## LiNOTi (Pmmn)
r2SCAN meta-GGA results
net magnetic moment μ: 0.00 μB/atom

## Be4N4Si (P6_3mc)
r2SCAN meta-GGA results
net magnetic moment μ: 0.00 μB/atom

## CsO4Pt2 (I4_1/a)
DFT (PBEsol) results
net magnetic moment μ: 0.00 μB/atom

## CdI4Pb (C2/m)
r²SCAN+rVV10 results
net magnetic moment μ: 0.00 μB/atom

## cobalt(II) telluride (P6_3/mmc), on the lattice of RhTe
HSE06 hybrid DFT results
net magnetic moment μ: 0.57 μB/atom

## β-Mn-type CMo3Re2
r2SCAN meta-GGA results
net magnetic moment μ: 0.00 μB/atom

## Fe4Ge2MnTa (R-3m)
DFT (PBE) results
net magnetic moment μ: 0.50 μB/atom

## KPb2S3Tl (P2_1/m)
r²SCAN+rVV10 results
net magnetic moment μ: 0.00 μB/atom

## stannite-type Cu2GeHgS4
r2SCAN meta-GGA results
net magnetic moment μ: 0.00 μB/atom

## Ba2BiI3Rb2 (R-3m)
r²SCAN+rVV10 results
net magnetic moment μ: 0.00 μB/atom

## Br6TeZr (C2)
optB86b-vdW results
net magnetic moment μ: 0.00 μB/atom

## Co2H3Mn2O8 (P1)
r²SCAN+rVV10 results
net magnetic moment μ: 0.20 μB/atom

## CuPtS3Sb (P2_1)
r2SCAN meta-GGA results
net magnetic moment μ: 0.00 μB/atom

## Ga3In2 (I4mm)
r2SCAN meta-GGA results
net magnetic moment μ: 0.00 μB/atom

## Li2O2Pt (Immm)
HSE06 hybrid DFT results
net magnetic moment μ: 0.00 μB/atom

## half-Heusler lithium zinc antimonide
r²SCAN+rVV10 results
net magnetic moment μ: 0.00 μB/atom